DFT results

Task: estimate the the study of doping limits (r2SCAN+rVV10, against HSE06's band edges) result for TlScS$_2$ (P6$_3$/mmc).
Answer: p-type doping limit relative to the valence band maximum -1.10 eV and n-type dopability limit below the conduction-band minimum (CBM) 0.31 eV